Calculated properties

We ran MACE-MPA-0 (machine-learned potential) on Li1 Na1 Nb2 O6 (R3) and found that its unit cell volume (hexagonal axes) is 359.7 Å³ and its number of formula units Z is 3.
When C4 N1 Y1 Zr4 (I4/mmm) is calculated with GGA-PBEsol, the volume of the conventional unit cell (20 atoms) is 260.6 Å³.
We ran PET-OMAD-S (machine-learned potential) on NbAsP (Cm) and found that its unit cell volume is 200.4 Å³, its number of atoms in the cell is 12 and its volume per atom is 16.70 Å³.
When Co3GaAl2 (P4/mmm) is calculated with DFT-LDA, the unit-cell volume (6 atoms) is 66.08 Å³ and the volume per atom is 11.01 Å³.
When Ga2 S3 (Imm2) is calculated with r2SCAN+rVV10, the unit-cell volume is 213.9 Å³, the number of formula units Z is 2 and the volume per atom is 21.39 Å³.
When L10 CuNi (P4/mmm) is calculated with GGA-PBE (remark: doubtful), the unit cell volume (Z = 1) is 22.71 Å³ and the volume per atom is 11.35 Å³.
When townendite (Na8ZrSi6O18) is calculated with r2SCAN meta-GGA, the unit-cell volume (hexagonal axes, Z = 3) is 1212 Å³.
When SiGe (P3m1) is calculated with GFN1-xTB (tight binding), the unit cell volume is 138.5 Å³ and the number of atoms in the cell is 6.
When As1 P1 Pt1 (P2_13) is calculated with r2SCAN+rVV10, the cell volume V is 200.2 Å³, the number of formula units Z is 4 and the volume per atom is 16.68 Å³.
When O5 Pb3 Si1 (P2_1) is calculated with r2SCAN meta-GGA, the volume of the conventional unit cell (18 atoms) is 295.9 Å³ and the volume per atom is 16.44 Å³.
We ran AM05 on Cd1 Mo1 O6 Te1 (P-42_1m) and found that its unit-cell volume (18 atoms) is 257.9 Å³.
We ran HSEsol on orthoferrite TbFeO3 and found that its conventional cell volume (20 atoms) is 220.0 Å³ and its volume per atom is 11.00 Å³.